First-principles data

Task: estimate the DFT-PBEsol result for Ca2MnAlO5 (space group Ima2, no. 46).
Answer: current-weighted MFP at room temperature 3.1 nm and current spin polarization (majority spin positive) 100 %

Q: What does DFT-PBEsol give for Co4Pt3 (space group I4/mmm)?
A: The current-weighted MFP at room temperature is 29 nm and the current spin polarization (majority spin positive) is 86 %.